Simulation summary

formula & space group & case & method & remark & result \\
\hline
beta-Ga2O3 & C2/m & interstitial H next to interstitial O & HSE & shallow levels aren't counted & max. stable charge state 2 e; most negative stable charge state -1 e \\
Rb$_{3}$Cl$_{2}$F & Immm & - & r²SCAN+rVV10 shifted to the HSE06 gap & - & long-wavelength index of refraction 1.53; clamped-ion dielectric permittivity ε(∞) 2.33; n at 589 nm 1.54; optical anisotropy Δn in the long-wavelength limit 0.009; Δn(589 nm) 0.010; V-number 56 \\